{"compound": "monoclinic AsBaO₈PZr", "space_group": "Cm", "method": "r2SCAN", "V/N [Å³ per atom]": 15.5}
{"compound": "orthorhombic CrCuMnS₄", "space_group": "Imma", "system": "at 600 K", "method": "r2SCAN", "median MFP of heat-carrying phonons [nm]": 72, "median speed of heat-carrying phonons [km/s]": 3.1, "median heat-carrier lifetime [ps]": 19}